- GaCsS2-mC16: strained cells' stresses (r2SCAN+rVV10) longitudinal modulus, as AMSET was given it 31 GPa
- ordered SnSe0.2S0.8 (space group Cmc21, #36), temperature: 600, bands: hse06, carriers: holes, doping: 19: strained cells' stresses (r2SCAN) longitudinal modulus, as AMSET was given it 42 GPa
- HfMgLi2S4 (space group C2/m, #12), temperature: 600, bands: hse06, carriers: electrons, doping: 19: strained cells' stresses (r2SCAN+rVV10) longitudinal modulus, as AMSET was given it 110 GPa
- NbTeI3 (space group P2/c, #13), temperature: 600, bands: hse06, carriers: electrons, doping: 19: strained cells' stresses (r2SCAN+rVV10) longitudinal modulus, as AMSET was given it 25 GPa